Computed values

r2SCAN meta-GGA run on Pt7Fe3 (C2/m) finished: net magnetic moment μ = 1.23 μB per atom
MGGAC run on AlMo2Co3 (P4/mmm), lattice parameters set to Ti3Mo2Al values finished: net magnetic moment μ = 1.01 μB per atom